Sr5CaMg [P4/mmm] | r2SCAN meta-GGA | energy above hull 97 meV/atom | cohesive energy 1.76 eV/atom | states at Fermi level 0.73 per eV per atom | unenhanced Sommerfeld coefficient 12.04 mJ/(mol K²) | density 2.33 g/cm³
RaCe2S3 [P-3m1] | r2SCAN+rVV10 | energy above hull 46 meV/atom | cohesive energy 5.55 eV/atom | states at Fermi level 0.56 per eV per atom | unenhanced Sommerfeld coefficient 7.92 mJ/(mol K²) | density 6.12 g/cm³ | formation energy with spin-orbit coupling -2.278 eV/atom
tetragonal BaCu2Al2 [I4/mmm] | r2SCAN meta-GGA | energy above hull 111 meV/atom | cohesive energy 3.58 eV/atom | states at Fermi level 0.49 per eV per atom | unenhanced Sommerfeld coefficient 5.80 mJ/(mol K²) | density 4.89 g/cm³
tetragonal Y2PdGa7 [P4mm] | r2SCAN meta-GGA | energy above hull 43 meV/atom | cohesive energy 3.80 eV/atom | states at Fermi level 0.22 per eV per atom | unenhanced Sommerfeld coefficient 5.2 mJ/(mol K²) | density 6.82 g/cm³